First-principles data

With r2SCAN, we obtain for Ca3Au4Zn4 (Immm) a Fermi-level DOS projected onto Ca 3d orbitals (per eV per Ca atom) of 0.42, a Fermi-level DOS projected onto Au 5d orbitals (per eV per Au atom) of 0.047 and a Fermi-level DOS projected onto Zn 3d orbitals (per eV per Zn atom) of 0.006.
With r²SCAN+U, we obtain for BaLaCoO4 (Cm) a Fermi-level DOS projected onto Ba 5d orbitals (per eV per Ba atom) of 0.013, a Fermi-level DOS projected onto La 5d orbitals (per eV per La atom) of 0.013, a Fermi-level DOS projected onto La 4f orbitals (per eV per La atom) of 0.005, a Fermi-level DOS projected onto Co 3d orbitals (per eV per Co atom) of 0.23 and a Fermi-level DOS projected onto O 2p orbitals (per eV per O atom) of 0.13.
With r2SCAN, we obtain for Zr3Mn7Fe2 (No. 166) a Fermi-level DOS projected onto Zr 4d orbitals (per eV per Zr atom) of 0.78, a Fermi-level DOS projected onto Mn 3d orbitals (per eV per Mn atom) of 0.59 and a Fermi-level DOS projected onto Fe 3d orbitals (per eV per Fe atom) of 0.73.
With r2SCAN, we obtain for Ca6Pd5Sn (No. 71) a Fermi-level DOS projected onto Ca 3d orbitals (per eV per Ca atom) of 0.30, a Fermi-level DOS projected onto Pd 4d orbitals (per eV per Pd atom) of 0.15, a Fermi-level DOS projected onto Sn 5s orbitals (per eV per Sn atom) of 0.014 and a Fermi-level DOS projected onto Sn 5p orbitals (per eV per Sn atom) of 0.91.
With r2SCAN, we obtain for CaGaSn2 (No. 123) a Fermi-level DOS projected onto Ca 3d orbitals (per eV per Ca atom) of 0.28, a Fermi-level DOS projected onto Ga 4s orbitals (per eV per Ga atom) of 0.11, a Fermi-level DOS projected onto Ga 4p orbitals (per eV per Ga atom) of 0.28, a Fermi-level DOS projected onto Sn 5s orbitals (per eV per Sn atom) of 0.071 and a Fermi-level DOS projected onto Sn 5p orbitals (per eV per Sn atom) of 0.38.
Calculations on Sc2ZrCo (P4/mmm) with r2SCAN yield a Fermi-level DOS projected onto Sc 3d orbitals (per eV per Sc atom) of 0.44, a Fermi-level DOS projected onto Zr 4d orbitals (per eV per Zr atom) of 0.98 and a Fermi-level DOS projected onto Co 3d orbitals (per eV per Co atom) of 0.19.
Calculations on KCaCu2Cl6 (No. 2) with r²SCAN+U+rVV10 yield a Fermi-level DOS projected onto Ca 3d orbitals (per eV per Ca atom) of 0.057, a Fermi-level DOS projected onto Cu 3d orbitals (per eV per Cu atom) of 2.40 and a Fermi-level DOS projected onto Cl 3p orbitals (per eV per Cl atom) of 0.45.
With r2SCAN, we obtain for TiCuSi (No. 62) a Fermi-level DOS projected onto Ti 3d orbitals (per eV per Ti atom) of 1.28, a Fermi-level DOS projected onto Cu 3d orbitals (per eV per Cu atom) of 0.13 and a Fermi-level DOS projected onto Si 3p orbitals (per eV per Si atom) of 0.11.